Simulation summary

## MgTaRuIr (space group F-43m)
HSEsol results
theoretical energy band gap: 0.36 eV